ScIn₂CrO₆ (scandium indium chromium oxide) (R3, No. 146) / B3PW91 / calculated band gap: 3.66 eV